Computed values

According to r2SCAN+rVV10, the TiSi₂(021) [Cmcm]/PrBr₃(10-10) [P6₃/m] interface (remark: this method failed a lab check: work of separation) has a separation work of 0.175 J m-2. At the r2SCAN level, AsNiP₂Si (space group Cm) shows a mean interband ε″ (800–2500 nm) of 16. According to r2SCAN with HSE06 band edges, the Si(B) defect in β-lithium boronitride has a transition level (−/+) above E_v of 2.81 eV, a transition level (−/+) below E_c of 1.90 eV, a double acceptor level (2−/−) above E_v of 4.65 eV and a double acceptor level (2−/−) below E_c of 0.06 eV. At the r2SCAN level, Mg2HfZr3N6 (space group C2/m) shows an imaginary part of the interband dielectric function at 3 eV of 3.1 and an imaginary part of the interband dielectric function at 5 eV of 3.6. At the r2SCAN+U+rVV10 level, the CdGeMnO₄ (121) surface (space group Pnma) shows a surface energy γ of 1.2 J m-2. At the r2SCAN with HSE06 band edges level, the Mg(Al) defect in scandium orthoaluminate perovskite (remark: further charges may be stable) shows an acceptor level (−/0) above E_v of 0.84 eV and an acceptor level (−/0) below E_c of 5.73 eV. At the r2SCAN shifted to the HSE06 gap with spin–orbit coupling level, tetragonal Rb2TeI6 (space group P4/mnc) shows a calculated E_onset − E_g of 0.25 eV, a direct-transition absorption onset at α = 10 × 10⁴ cm⁻¹ of 2.16 eV, a coefficient of direct absorption for 589 nm light of 5.9 per μm and a theoretical maximum power conversion efficiency of a 0.5 μm thick solar cell from direct absorption of 18.7 %. At the r2SCAN level, In at infinite dilution in NV₈ (space group P4₂/mnm) (remark: it replaces V; with a chemical potential of -0.03 eV for the replaced atom) shows a ΔH_sol (elemental solute reference) of 0.68 eV. According to HSE06, C5H8CuO5 (space group P21/c) has a calculated direct gap E_g^dir of 4.36 eV. At the r2SCAN with HSE06 band edges level, the Oᵢ defect in barium metatantalate (space group P-31m) (at the defect's most favorable μ limit) (remark: further charges may be stable) shows a formation energy with the Fermi level at midgap of 1.26 eV. At the r2SCAN+U level, Cd₂Mn₂O₇ (space group P-1) shows a formation energy relative to the convex hull of 164 meV atom⁻¹ and a density of 5.42 g/cm^3. According to r2SCAN, rocksaline MgMoN₂ has an E_f of -1.1 eV/atom. According to r2SCAN, the Hᵢ-N(O) associate in hafnium(IV) silicate (space group I4₁/amd) has a transition level (0/2+) above E_v of 0.27 eV. According to PBEsol, ordered Sn₀.₅Ge₁.₅C (space group P3m1) (at 2.5 GPa) has a DOS near E_F (about ±0.2 eV) of 0.166 states/eV per atom. At the r2SCAN+rVV10 level, Rb3ErBi2S6 (space group C2/m) shows a V_zz(Bi) of -1.05 ×10²¹ V/m², an EFG asymmetry parameter η at the Bi site of 0.10, an absolute value of the nuclear quadrupole coupling constant of bismuth of 10.7 MHz and a highest nuclear quadrupole resonance frequency of bismuth of 1.79 MHz. At the r2SCAN+rVV10 level, GeMnSe₃ (space group P2₁/m) (remark: metallic, and in good metals electrons carry most of the heat) shows a B/G of 1.94, a longitudinal speed of sound of 3.42 km/s, a shear sound velocity of 1.89 km/s, a mean sound velocity v_m of 2.10 km/s, a T_D of 224 K and a lower limit of lattice thermal conductivity of 0.51 W/(m·K). At the G0W0+BSE level, F₆MoNaTl₂ (space group Fm-3m) (biaxial ε_∥ = +2%, (111) plane) shows an exciton binding energy (lowest direct state) of 2.528 eV. At the r2SCAN level, Ni₅Sc₄Sr (space group P4/mmm) shows a compression modulus of 92 GPa. According to r2SCAN, CaCuN (space group P4₂/mmc) (600 K) has a phonon frequency below which 50% of the heat is carried for a grain size of 100 nm of 129 cm⁻¹ and a phonon frequency below which 90% of the heat is carried for a grain size of 100 nm of 244 cm⁻¹. According to r2SCAN, Au₂Ba₈RhZn (space group P2/m) has a V_zz(Zn) of -1.74 ×10²¹ V/m², an absolute value of the nuclear quadrupole coupling constant of zinc of 5.14 MHz and a highest nuclear quadrupole resonance frequency of zinc of 1.46 MHz. According to r2SCAN, Ge₃PdSr (space group I4mm) has a wavelength of the reflectance dip of 520 nm and a minimum reflectance of the dip of 47 %. At the PBE0 level, the Si(Y)-Ge(Y) associate in cubic yttrium(III) oxide shows an E_b (Ge(Y) (q = +1) + Si(Y) (q = +2) -> (Ge(Y)–Si(Y)) (q = +3), > 0 is attractive) of 0.42 eV, an E_b (Ge(Y) (q = +1) + Si(Y) (q = +1) -> (Ge(Y)–Si(Y)) (q = +2), > 0 is attractive) of 0.55 eV, an E_b (Ge(Y) (q = -1) + Si(Y) (q = +1) -> (Ge(Y)–Si(Y)) (q = 0), > 0 is attractive) of 1.23 eV and an E_b (Ge(Y) (q = -1) + Si(Y) (q = -1) -> (Ge(Y)–Si(Y)) (q = -2), > 0 is attractive) of 0.70 eV. According to r2SCAN+rVV10, Tl2U2SnSe6 (space group C2/m) has a density of 7.07 g/cm^3. At the r2SCAN level, Co4RhPd (space group F-43m) shows a mean atomic volume of 12 Å³ per atom.